[r2SCAN] Y₀.₅Sc₀.₅VO₄ [I4₁/a, no. 88], randomly substituted solid solution: enthalpy of mixing = 9.6 meV per atom, regular-solution interaction parameter = 0.232 eV per shared site, volumetric mass density = 4.53 g cm⁻³, volume in excess of the Vegard's law prediction = 0.1 %
[r2SCAN] TaNb6Mo5 [Cmmm]: free-carrier plasma energy without interband screening = 6.72 eV, minimum Drude plasma frequency over polarization directions = 6.15 eV, lowest bulk plasmon energy = 10.74 eV, quasi-static Q_LSPR (−ε_1/ε_2) at 633 nm = 0.15, solar absorptance of an opaque sample = 31 %, daylight transmittance of a 10 nm film = 19 %